Calculated properties

Ti3PtSi4 (space group Pm), -1.5% uniaxial strain along [001]
functional: LDA
density of states within about 0.2 eV of the Fermi level: 0.642 states/eV per atom